Simulation summary

## Ni$_3$AuSi$_6$ (space group R$\bar{3}$m, No. 166)
DFT (r2SCAN) results
imaginary part of the interband dielectric function at 3 eV: 20
imaginary part of the interband dielectric function at 5 eV: 11

## Zr2Pt2Al (space group P4/mbm)
DFT (r2SCAN) results
imaginary part of the interband dielectric function at 3 eV: 15
imaginary part of the interband dielectric function at 5 eV: 9.8